Simulation summary

Compound  Functional  Remark  Calculated energy gap of the bottom layer [eV]  Calculated energy gap of the top layer [eV]
PtSeTe/WTeSe van der Waals heterostructure  HSE06 with r2SCAN's spin-orbit shift  -  1.493  1.131
MoSTe/ZrSeS van der Waals heterostructure  HSE06 with r2SCAN's spin-orbit shift  unreliable, as it has next to no gap  1.38  1.49
W0.75Mo0.25Te2/WSTe van der Waals heterostructure  HSE06 with r2SCAN's spin-orbit shift  -  1.65  1.22
ZrSeS/MoS2 van der Waals heterostructure  HSE06 with r2SCAN's spin-orbit shift  -  2.074  1.376
LaOI/PbFI van der Waals heterostructure  HSE06 with r2SCAN's spin-orbit shift  -  2.77  4.50
Mo0.25W0.75Te2 on MoSTe  HSE06 with r2SCAN's spin-orbit shift  -  1.490  1.223
PtTe2 on MoS2  HSE06 with r2SCAN's spin-orbit shift  -  2.07  0.646
WTeSe/MoSe2 van der Waals heterostructure  HSE06 with r2SCAN's spin-orbit shift  -  1.795  1.493